Calculations on copper plutonium tin sulfide (CuPuSnS3) [P21/m] with r²SCAN yield a unit-cell volume (Z = 2) of 276.4 Å³. Calculations on copper iron americium oxide (Cu3Fe4AmO12) [Im-3] with r2SCAN+U yield a unit-cell volume (40 atoms) of 404.0 Å³. Calculations on TaNiSi [F-43m] with r²SCAN yield a unit-cell volume (12 atoms) of 178.4 Å³. Calculations on KZn2Po2 [P-1] with r²SCAN yield a unit-cell volume of 331.7 Å³ and a number of formula units Z of 2. Calculations on BaCu3 [R-3m] with r²SCAN yield a unit-cell volume (hexagonal axes) of 256.2 Å³, a number of formula units Z of 3 and a volume per atom of 21.35 Å³. Calculations on TaSiC2 [P3m1] with GGA-PBE yield a unit-cell volume (8 atoms) of 99.01 Å³. With SevenNet-0 (machine-learned potential), we obtain for potassium rhodium fluoride (KRhF6) [R-3] a unit-cell volume (hexagonal axes) of 376.0 Å³ and a number of atoms in the cell of 24. With SCAN+rVV10, we obtain for gallium sulfide (Ga2S3) [I41md] a unit-cell volume (20 atoms) of 479.0 Å³. With MACE-MPA-0 (machine-learned potential), we obtain for Ge7S5SeTe [R3m] (remark: doubtful: it relaxed to a cell whose proportions differ from the given one's by over 8%) a unit-cell volume (hexagonal axes, Z = 3) of 946.7 Å³. With r2SCAN+D3(BJ), we obtain for indium aluminum telluride (InAlTe3) [P21/m] a unit-cell volume (10 atoms) of 349.1 Å³ and a volume per atom of 34.91 Å³. Calculations on Zr2TcAl3 intermetallic [P63/mmc] with r²SCAN yield a unit-cell volume (12 atoms) of 208.7 Å³. Calculations on CuNiF2 [R-3m] with r2SCAN+U+rVV10 yield a unit-cell volume (hexagonal axes) of 166.1 Å³ and a number of atoms in the cell of 12. Calculations on CaB2O4 [Cccm] with r2SCAN+rVV10 yield a unit-cell volume of 265.6 Å³ and a number of atoms in the cell of 28. With GGA-PBEsol, we obtain for PdPb2 intermetallic [I4/mcm] a unit-cell volume (Z = 4) of 275.0 Å³ and a volume per atom of 22.92 Å³. Calculations on iridium cobalt silicide (Ir3Co5Si8) [Cm] with GGA-PBE yield a unit-cell volume of 406.7 Å³, a number of atoms in the cell of 32 and a volume per atom of 12.71 Å³. With r2SCAN+rVV10, we obtain for rubidium silver oxide (RbAgO) [I4/mmm] a unit-cell volume (Z = 8) of 568.3 Å³. With DFT-LDA, we obtain for α-CsCl a unit-cell volume of 62.81 Å³ and a number of formula units Z of 1. With GGA-PBEsol, we obtain for cadmium tin carbide (Cd2Sn2C3) [R3m] a unit-cell volume (hexagonal axes) of 348.2 Å³ and a number of atoms in the cell of 21. With GGA-PBE, we obtain for Hf3Ni2Si3 [Cmcm] a unit-cell volume (32 atoms) of 491.0 Å³. Calculations on HgCl [I4/mmm] with DFT-LDA yield a unit-cell volume (8 atoms) of 200.5 Å³. Calculations on K2BiSbTe4 [R-3m] with r2SCAN+rVV10 yield a unit-cell volume (hexagonal axes) of 857.0 Å³ and a number of formula units Z of 3. Calculations on gallium aluminum nitride (GaAlN2) [Pm] with PET-OMAD-S (machine-learned potential) yield a unit-cell volume of 174.8 Å³ and a number of atoms in the cell of 16. With r²SCAN, we obtain for iridium lead germanide (Ir6Pb5Ge) [R32] a unit-cell volume (hexagonal axes, 36 atoms) of 728.1 Å³. With r2SCAN+rVV10, we obtain for Ca2PCl [C2/c] a unit-cell volume (Z = 8) of 791.4 Å³ and a volume per atom of 24.73 Å³. Calculations on In3GaP3As [Amm2] with PET-MAD-S 1.6 (machine-learned potential) yield a unit-cell volume of 399.8 Å³, a number of formula units Z of 2 and a volume per atom of 24.98 Å³. With GGA-PBEsol, we obtain for LaY2NC2 [P-3m1] a unit-cell volume (6 atoms) of 99.17 Å³ and a volume per atom of 16.53 Å³. Calculations on manganese vanadium oxide (Mn4VO10) [P42/mnm] with r2SCAN+U yield a unit-cell volume of 281.7 Å³, a number of formula units Z of 2 and a volume per atom of 9.390 Å³. Calculations on SnSbSe2I [P321] with r2SCAN+rVV10 yield a unit-cell volume of 2207 Å³ and a number of atoms in the cell of 70. Calculations on AuZn2 intermetallic [Fd-3m] with r²SCAN yield a unit-cell volume of 357.4 Å³ and a number of formula units Z of 8. Calculations on Ta2AsP [Imm2] with LAK yield a unit-cell volume of 135.6 Å³, a number of atoms in the cell of 8 and a volume per atom of 16.95 Å³. Calculations on TiPd7 intermetallic [P-6m2] with GGA-PBEsol yield a unit-cell volume of 116.4 Å³ and a number of atoms in the cell of 8. Calculations on NbTa5 [Cmmm] with r²SCAN yield a unit-cell volume (12 atoms) of 216.6 Å³ and a volume per atom of 18.05 Å³.